Ba2AuP in Fm-3m was studied in r2SCAN+rVV10, where its pressure derivative of the band gap equals 2.6 meV/GPa, its calculated ∂E_g/∂(ln V) equals -0.11 eV, its calculated derivative of the smallest direct gap with respect to ln V equals 0.24 eV and its hydrostatic bulk modulus equals 43.8 GPa.
Within r2SCAN+rVV10, C12H16CuN2O8 in P-1, triclinic is found to have a pressure derivative of the band gap of -162 meV/GPa, a calculated ∂E_g/∂(ln V) of 3.31 eV, a calculated derivative of the smallest direct gap with respect to ln V of 3.31 eV and a hydrostatic bulk modulus of 20.4 GPa.
Within r2SCAN+rVV10, C20H20Cu5N6O14 in P-1 is found to have a pressure derivative of the band gap of -43.7 meV/GPa, a calculated ∂E_g/∂(ln V) of 0.83 eV, a calculated derivative of the smallest direct gap with respect to ln V of 0.96 eV, a logarithmic derivative of the magnetic moment with respect to volume of 0.03 and a hydrostatic bulk modulus of 19.1 GPa.
Within r2SCAN+U, FeInIrO6 in P-31c is found to have a pressure derivative of the band gap of -6.7 meV/GPa, a calculated ∂E_g/∂(ln V) of 1.15 eV, a calculated derivative of the smallest direct gap with respect to ln V of 0.77 eV, a logarithmic derivative of the magnetic moment with respect to volume of 0.27 and a hydrostatic bulk modulus of 172 GPa.
Within DFT (r2SCAN), MoY2O6 in C2/c, monoclinic is found to have a pressure derivative of the band gap of -22.5 meV/GPa, a calculated ∂E_g/∂(ln V) of 2.81 eV, a calculated derivative of the smallest direct gap with respect to ln V of 2.81 eV and a hydrostatic bulk modulus of 124 GPa.
Within r2SCAN+rVV10, C7H6Cl4N2O2 in Cc, monoclinic is found to have a pressure derivative of the band gap of -54.1 meV/GPa, a calculated ∂E_g/∂(ln V) of 0.73 eV, a calculated derivative of the smallest direct gap with respect to ln V of 0.68 eV and a hydrostatic bulk modulus of 13.5 GPa.
Within r2SCAN+U, Fe2NbV3P6O24 in P1, triclinic is found to have a pressure derivative of the band gap of -17.8 meV/GPa, a calculated ∂E_g/∂(ln V) of 2.40 eV, a calculated derivative of the smallest direct gap with respect to ln V of 2.41 eV, a logarithmic derivative of the magnetic moment with respect to volume of 0.06 and a hydrostatic bulk modulus of 135 GPa.
Within r2SCAN+rVV10, InAu2AsSe4 in P1, triclinic is found to have a pressure derivative of the band gap of -307 meV/GPa, a calculated ∂E_g/∂(ln V) of 5.58 eV, a calculated derivative of the smallest direct gap with respect to ln V of 3.36 eV and a hydrostatic bulk modulus of 18.2 GPa.
K2HfP2O8 in P-3, trigonal was studied in DFT (r2SCAN), where its pressure derivative of the band gap equals 94.7 meV/GPa, its calculated ∂E_g/∂(ln V) equals -4.02 eV and its hydrostatic bulk modulus equals 42.4 GPa.
CsFeP2O7 in P21/c was studied in r2SCAN+U, where its pressure derivative of the band gap equals 40.8 meV/GPa, its calculated ∂E_g/∂(ln V) equals -2.52 eV, its calculated derivative of the smallest direct gap with respect to ln V equals -2.59 eV, its logarithmic derivative of the magnetic moment with respect to volume equals 0.00 and its hydrostatic bulk modulus equals 61.7 GPa.
Within r2SCAN+U, HfMnSr2O6 in I4/m, tetragonal is found to have a pressure derivative of the band gap of 42.6 meV/GPa, a calculated ∂E_g/∂(ln V) of -7.68 eV, a calculated derivative of the smallest direct gap with respect to ln V of -7.68 eV, a logarithmic derivative of the magnetic moment with respect to volume of 0.45 and a hydrostatic bulk modulus of 180 GPa.
Within r2SCAN+rVV10, NbSnF7 in P21/m, monoclinic is found to have a pressure derivative of the band gap of -99.0 meV/GPa, a calculated ∂E_g/∂(ln V) of 3.68 eV and a hydrostatic bulk modulus of 37.2 GPa.
Within r2SCAN+U, Ba2HfMoO6 in I4/mmm is found to have a pressure derivative of the band gap of -12.1 meV/GPa, a calculated ∂E_g/∂(ln V) of 2.08 eV, a calculated derivative of the smallest direct gap with respect to ln V of 1.73 eV, a logarithmic derivative of the magnetic moment with respect to volume of 0.35 and a hydrostatic bulk modulus of 172 GPa.
barium tantalum oxynitride in P4/mmm, tetragonal was studied in DFT (r2SCAN), where its pressure derivative of the band gap equals -7.7 meV/GPa, its calculated ∂E_g/∂(ln V) equals 1.57 eV, its calculated derivative of the smallest direct gap with respect to ln V equals 1.57 eV and its hydrostatic bulk modulus equals 204 GPa.
Within r2SCAN+rVV10, C12H13N3O3 in P-1, triclinic is found to have a pressure derivative of the band gap of -89.8 meV/GPa, a calculated ∂E_g/∂(ln V) of 1.21 eV, a calculated derivative of the smallest direct gap with respect to ln V of -0.05 eV and a hydrostatic bulk modulus of 13.5 GPa.
Within r2SCAN+rVV10, Pb3SI3Br in P21/m, monoclinic is found to have a pressure derivative of the band gap of -51.9 meV/GPa, a calculated ∂E_g/∂(ln V) of 1.18 eV, a calculated derivative of the smallest direct gap with respect to ln V of 1.60 eV and a hydrostatic bulk modulus of 22.6 GPa.